Computed values

Q: What does r2SCAN+rVV10, averaged at 300 K give for triclinic Ga₃P₃Se₂S₁₀ in P1?
A: The ⟨m_h*⟩ is 1.67 m0.

Task: estimate the r2SCAN+rVV10, averaged at 300 K result for trigonal Bi₂AcLi₃ in P-3m1.
Answer: ⟨m_h*⟩ 0.31 m0

Task: estimate the r2SCAN, averaged at 300 K result for GaLiSi₂O₆ clinopyroxene in C2/c.
Answer: ⟨m_h*⟩ 4.33 m0

Q: What does r2SCAN+rVV10, averaged at 300 K give for hexagonal Hg₃AsSe₄Br in P6₃mc?
A: The ⟨m_h*⟩ is 1.65 m0.

Q: What does r2SCAN+rVV10, averaged at 300 K give for tetragonal ordered LiSn₀.₅Si₀.₅S₂ in I-42m?
A: The ⟨m_h*⟩ is 0.55 m0.

Q: What does r2SCAN, averaged at 300 K give for cubic ScTl₂NaCl₆ in Fm-3m?
A: The ⟨m_h*⟩ is 2.064 m0.

Q: What does r2SCAN, averaged at 300 K give for rhombohedral PbSrS₂ in R-3m?
A: The ⟨m_h*⟩ is 0.46 m0.

Q: What does r2SCAN+rVV10, averaged at 300 K give for In2Te3 in Cc?
A: The ⟨m_h*⟩ is 0.46 m0.
Measurements on In2Te3 (α, cubic, F-43m) find a hole mass of 1.1 m_e.

Task: estimate the a calculation of effective masses (r2SCAN on HSE06+D3's structure, without spin-orbit coupling) result for orthorhombic HfSiTe₄ in Cmc2₁.
Answer: ⟨m_h*⟩ 0.60 m0, electron effective mass for density of states calculations 0.85 m0, effective electron mass m_n* in the direction of lowest mass 0.35 m0, maximum directional electron effective mass 0.68 m0, energy separation to the next conduction band at the CBM 0.25 eV and density of states effective mass of holes m_dh 0.74 m0

Task: estimate the r2SCAN+rVV10, averaged at 300 K result for cotunnite-type PbBr₂ in Pnma.
Answer: ⟨m_h*⟩ 1.01 m0

Q: What does r2SCAN+rVV10, averaged at 300 K give for Ba2BiI in R-3m?
A: The ⟨m_h*⟩ is 1.83 m0.

Task: estimate the r2SCAN+rVV10, averaged at 300 K result for monoclinic ZrICl in C2/m.
Answer: ⟨m_h*⟩ 1.19 m0